Calculated properties

| formula | space group | method | largest clamped Pockels coefficient r [pm/V] | largest clamped n³r over the permittivity along the field [pm/V] | clamped n³r in the best direction [pm/V] |
|---|---|---|---|---|---|
| AlAgSeS | I2₁2₁2₁, No. 24 | at 0 K, r²SCAN | 2.14 | 3.58 | 29.1 |